Calculated properties

| Formula | Space group | Method | Average linear CTE at 300 K [10⁻⁶/K] | Average Grüneisen parameter at 300 K | Isobaric heat capacity Cp at T = 300 K [J/(mol K)] | Entropy at 298.15 K [J/(mol K)] |
|---|---|---|---|---|---|---|
| SrBrCl | F-43m | r²SCAN | 24.79 | 1.958 | 76.05 | 129.06 |